Compound	Space group	Case	Functional	Remark	Result	measured
BaSrCd2F8	I-4	-	r²SCAN	-	ab-plane hole mass 9.9 mₑ; mh* along c 16 mₑ	-
CaI2 on SbI3	-	-	r2SCAN+rVV10 with HSE06 band edges	-	conduction band lineup (CaI2 measured from SbI3) 1.60 eV	-
orthorhombic HfIn2	Pnma	-	r²SCAN	-	ħω_p (intraband, unscreened) 4.18 eV; smallest eigenvalue of the unscreened plasma frequency tensor 3.78 eV; position of the lowest plasmon resonance 12.95 eV; αs (opaque sample) 44 %; visible light transmittance of a 10 nm film 19 %; hyperbolic bandwidth 0.00 eV	-
trigonal TlNaCu2Se2	P-3m1	on the lattice of KNaCu2Se2	WC	-	computed minimum direct band gap 0.228 eV	-
MoNiRu	P21/m	-	r²SCAN	-	reflectance at 450 nm 66 %; reflectance at 550 nm 64 %; reflectance at 633 nm 64 %; reflectance at 650 nm 64 %	-
orthorhombic Cu2CdSiSe2S2	Fmm2	at 300 K	r²SCAN	-	heat-carrier mean free path (median) 110 nm; median velocity of the phonons responsible for heat conduction 2.1 km/s; median τ of heat-carrying phonons 34 ps	-
trigonal CdZn3O4	P3m1	-	r²SCAN	-	ρ 6.04 g/cm^3; E_compound − E_competing phases 56 meV atom⁻¹; cohesive energy per atom 3.59 eV atom⁻¹	-
monoclinic NaZn3F7	C2/c	-	r²SCAN	-	energy offset between the first and second valence bands 0.32 eV	-
tetragonal Sc3Mg2Hf	P4/mmm	-	r²SCAN	-	shear modulus of elasticity 35.4 GPa; elastic modulus 88.3 GPa; Poisson ratio (ν) 0.25; ρ 4.28 g/cm^3; bulk modulus of elasticity 58.2 GPa; universal anisotropy index A^U 2.4	-
hexagonal Li8SiO6	P63cm	-	r²SCAN	-	frequency of the strongest IR mode 500 cm^-1; intensity of the strongest IR band 1770 km/mol; total integrated IR intensity 7264 km/mol; ωLO,max 991 cm^-1	-
(001) monoclinic NaFe(SO4)F·2H2O surface	P21/m	O-terminated, with O and 2 H beneath, from the bulk band edges	r2SCAN+U	-	surface IP 5.62 eV	-
(001) monoclinic Pd2Au4In3 surface	C2/c	7.6 Å film	r²SCAN	-	average distance from each atom to its closest neighbor 2.719 Å; film thickness (nucleus to nucleus) 7.131 Å; shortest interatomic contact 2.672 Å	-
tetragonal ScNi5Sb	P4/mmm	-	r²SCAN	-	average QTAIM atomic volume of Sc 9.3 Å³; average QTAIM atomic volume of Ni 13.5 Å³; average QTAIM atomic volume of Sb 19.9 Å³	-
Tl4SbPBi2	I-4	-	MACE-MPA-0 (machine-learned potential)	without LO-TO splitting	highest-frequency Γ mode without LO–TO splitting 229 cm^-1	-
orthorhombic Hg2Tl4ClF3	C222	-	PET-MAD-S 1.6 (machine-learned potential)	doubtful: the cell and its end members may not have kept one structure	mixing energy relative to HgTl2F2 and HgTl2Cl2 in the I4/mmm structure 35.42 meV atom⁻¹	-
(110) orthorhombic TmPdGa2 surface	Cmcm	Tm-terminated, with Pd beneath	r²SCAN	-	work function Φ 3.12 eV	-
HfZrO4	Pc	Au interstitial migration, ordered ferroelectric, charge state -1	HSE06	In r2SCAN a form with the displaced host atom further from the guest, or the host further rearranged, lies up to 0.1 eV below the lowest compact form	ΔEm ([1 0 0] direction) 1.05 eV	-
orthorhombic RbGe3As3	Pnma	-	r²SCAN	-	ρ 4.52 g/cm^3; E_compound − E_competing phases -9 meV atom⁻¹; cohesive energy per atom 3.26 eV atom⁻¹	-
monoclinic Pt2Ni3Al5	P2/m	+2.4% uniaxial strain along [001]	PBEsol	-	cell volume per atom 12.8 Å³/atom	-
tetragonal RhPd2Zn5	I4/mmm	-	r²SCAN	metallic, and in good metals electrons carry most of the heat	K/μ 2.64; vl 4.86 km/s; transverse sound velocity 2.44 km/s; mean sound velocity vm 2.74 km/s; ΘD 340 K; minimum lattice thermal conductivity 0.94 W/(m K)	-
tetragonal NiAgAu	P4/nmm	-	r2SCAN+SOC	-	spin magnetization μ₀M 0.16 T	-
Cs2TlIBr2	I4/mmm	-	r2SCAN+rVV10	-	ΔE_hull 51 meV atom⁻¹; cohesive energy per atom 2.95 eV atom⁻¹; ρ 4.63 g/cm^3; E_form (SOC) -1.532 eV atom⁻¹	-
Ba3OSe2	C2/c	-	r2SCAN+SOC	-	VB spin splitting 0.00 meV; VB spin-splitting coefficient α 0.00 eV Å; spin splitting ΔCB 0.00 meV; conduction-band spin-splitting coefficient α 0.00 eV Å	-
β-BeO	-	Li_{Be}	HSE06	further charges may be stable	(0/-) thermodynamic transition level above the valence band edge 0.99 eV; (0/-) thermodynamic transition level below the conduction band edge 8.15 eV	-
monoclinic RbTlBeBr4	P21/m	-	r2SCAN+rVV10	-	E_f -1.38 eV atom⁻¹	-
trigonal TlCrPuO6	P-31c	-	r2SCAN+U	-	electric field gradient Vzz at Tl -1.22 ×10²¹ V/m²; asymmetry parameter of the electric field gradient at Tl 0.00; electric field gradient Vzz at Cr -0.70 ×10²¹ V/m²; asymmetry parameter of the electric field gradient at Cr 0.00; Cr quadrupolar coupling magnitude 2.54 MHz; frequency of the uppermost Cr NQR line 1.27 MHz	-
orthorhombic SrCaAu	Pnma	-	r²SCAN	-	density of states at the Fermi level 0.73 per eV per atom	-
Y2Au on InP(110)	-	-	r²SCAN	-	interfacial energy γ -1.40 J m⁻²	-
orthorhombic Ca6Ni2Sn	Immm	-	r²SCAN	-	absorption cross section per particle volume (C_abs/V) for a small sphere immersed in water, 400 to 700 nm 23 μm²/μm³; absorption cross section per particle volume (C_abs/V) for a small sphere immersed in water, 700 to 1350 nm 7.7 μm²/μm³	-
orthorhombic MgInTiS4	Imma	-	r²SCAN	-	maximum local spin magnetic moment μ_spin within a sphere 0.76 μ_B; avg. spin splitting (VBM − 1 eV to VBM) 0.012 eV; splitting between spin-up and spin-down bands averaged over the bottom 1 eV of empty states 0.076 eV; energy of the lowest competing magnetic order relative to the lowest altermagnetic order 2.3 meV per magnetic atom	-
orthorhombic TeO2	Fdd2	-	r²SCAN	-	index of refraction for a-polarized light 2.147; nb 2.280; refractive index nc (E ∥ c) 1.839	TeO2 (paratellurite, P41212): refractive index = 2.274 (single crystal, at 589.3 nm, in the basal plane), refractive index = 2.4119 (single crystal, at 632.8 nm, along c)
AgBiCdF6	P-6	-	r²SCAN	-	minimum silver–fluorine bond distance d_min 2.34 Å; minimum cadmium–fluorine bond distance d_min 2.36 Å; minimum bismuth–fluorine bond distance d_min 2.38 Å	-